Calculated properties

Within DFT (PBEsol), NbCo$_{3}$Si$_{5}$ (I-4m2) is found to have a cell volume (Z = 2) of 239.6 Å³. Within SevenNet-l3i5 (machine-learned potential), NiCuAl (Cmcm) (remark: doubtful: it relaxed to a cell whose proportions differ from the given one's by over 8%) is found to have a unit cell volume of 143.9 Å³ and a number of formula units Z of 4. TiIr$_{2}$Cu (P4/mmm) was studied in DFT (r2SCAN), where its volume of the conventional unit cell (4 atoms) equals 55.04 Å³ and its volume per atom equals 13.76 Å³. PtNi (C2/m) was studied in DFT (PBE), where its conventional cell volume equals 53.56 Å³ and its number of atoms in the cell equals 4.